First-principles data

film of orthorhombic Ti6Ge5(011) on tetragonal PbTiO3(210) by r2SCAN+rVV10 → minimum atom–atom distance between film and substrate 1.85 Å, interface dipole 0.00 eV
film of fcc Pd(100) on hexagonal Si3N4(10-10) by r2SCAN+rVV10 → minimum atom–atom distance between film and substrate 2.04 Å, interface dipole -1.31 eV